According to r2SCAN+SOC, Hf₂TiRh₃ (P4/mmm, no. 123) has a unit-cell volume (6 atoms) of 97.95 Å³.